Simulation summary

Crystal  Symmetry  Case  Functional  Result
1T-hafnium ditelluride  -  tellurium 3d core state, reference: NiTe2, in space group 164  r2SCAN  binding energy from the Fermi level 572.27 eV; binding energy shift -0.35 eV; initial state part of the shift -1.04 eV; screening part of the shift 0.69 eV
AlPt2Ca2  C2/c, No. 15  aluminum 2p core state, reference: aluminium, in space group 225  r2SCAN  binding energy from the Fermi level 71.94 eV; binding energy shift -0.76 eV; initial state part of the shift -0.86 eV; screening part of the shift 0.10 eV
In5Fe2Zr4  P2/m, No. 10  iron 2p core state, reference: LaFePO, in space group 129  r2SCAN  binding energy from the Fermi level 706.91 eV; binding energy shift 0.11 eV; initial state part of the shift -0.06 eV; screening part of the shift 0.18 eV
TaTi7C8  Fm-3m, No. 225  tantalum 4f7/2 core state  HSE06  binding energy from the Fermi level 22.91 eV
Bi2ZnBa  I4/mmm, No. 139  zinc 2p core state, reference: zinc, in space group 194  r2SCAN  binding energy from the Fermi level 1021.95 eV; binding energy shift 0.15 eV; initial state part of the shift -0.26 eV; screening part of the shift 0.41 eV
rhombohedral antimony  R-3m, No. 166  antimony 3d5/2 core state  HSE06  binding energy from the Fermi level 525.65 eV
Nb3Al2C  P4132  C 1s core level, reference: graphite, in space group 194  r2SCAN  binding energy from the Fermi level 282.27 eV; binding energy shift -2.13 eV; initial state part of the shift -0.84 eV; screening part of the shift -1.29 eV
SrRhGe3  I4mm  Sr 3d5/2 core level  HSE06  binding energy from the Fermi level 131.66 eV